compound; symmetry; theory; total spin moment [μB/formula unit]
KPt2; Fd-3m; r²SCAN; 0.00
Sc2SbTe5; P2/m; r2SCAN+rVV10; 0.00